DFT results

## Zr5Ge2As2 (Cmce)
r2SCAN results
L*: 72
color coordinate a*: 0.00
CIELAB b*: 3
C*_ab: 3

## Pd4Au5Zn (P4/mmm)
r2SCAN results
L*: 82
color coordinate a*: 2
CIELAB b*: 5
C*_ab: 5